Simulation summary

## hexagonal WC
PBEsol results
unit cell volume: 20.58 Å³
number of atoms in the cell: 2
volume per atom: 10.29 Å³